Task: estimate the DFT-PBEsol result for ILiO3 in P63.
Answer: unit cell volume 128.2 Å³ and number of atoms in the cell 10

Q: What does DFT-r2SCAN give for CSiV2 in P63/mmc?
A: The unit-cell volume (Z = 2) is 89.36 Å³ and the volume per atom is 11.17 Å³.

Task: estimate the MACE-MPA-0 (machine-learned potential) result for FeGeSc2Si in Imm2.
Answer: conventional cell volume 167.0 Å³, number of atoms in the cell 10 and volume per atom 16.70 Å³

Task: estimate the DFT-r2SCAN result for AuCs2O4P in C2/m.
Answer: unit cell volume (Z = 4) 721.9 Å³

Task: estimate the DFT (LDA) result for Li5NaP2 in P3m1.
Answer: unit cell volume (8 atoms) 123.4 Å³

Q: What does MACE-MPA-0 (machine-learned potential) give for Al2AsSb in P-4m2?
A: The unit cell volume is 105.4 Å³ and the number of atoms in the cell is 4.

Q: What does SCAN give for Cs2O in Pnma?
A: The cell volume V is 364.8 Å³, the number of formula units Z is 4 and the volume per atom is 30.40 Å³.

Task: estimate the DFT-PBEsol result for CSi7 in P3m1.
Answer: volume of the unit cell 139.7 Å³ and number of atoms in the cell 8

Q: What does DFT-r2SCAN give for K16Na16PbO3(TeO3)15 in P3?
A: The unit cell volume is 1709 Å³, the number of atoms in the cell is 96 and the volume per atom is 17.80 Å³.

Q: What does DFT-PBEsol give for P2SiZn in Pna21?
A: The cell volume is 300.1 Å³ and the number of atoms in the cell is 16.

Task: estimate the r2SCAN+rVV10 result for Be8PoTe9Zn2 in Pm.
Answer: volume of the unit cell (20 atoms) 475.8 Å³

Q: What does DFT-PBEsol give for Cd3Nb in Pm-3m?
A: The cell volume (Z = 1) is 75.73 Å³.

Task: estimate the DFT-r2SCAN result for Bi2Rh2Sr in P21/m.
Answer: cell volume (Z = 2) 241.9 Å³ and volume per atom 24.19 Å³

Task: estimate the r2SCAN+D3(BJ) result for Hg2MnTcF12 in C2/m.
Answer: conventional cell volume (32 atoms) 419.5 Å³

Q: What does r2SCAN+rVV10 give for Se4SiTe8Zn11 in P1?
A: The volume of the unit cell is 630.2 Å³, the number of formula units Z is 1 and the volume per atom is 26.26 Å³.

Task: estimate the DFT-PBE result for In2AlGaO6 in Pm.
Answer: unit cell volume 116.0 Å³ and number of formula units Z 1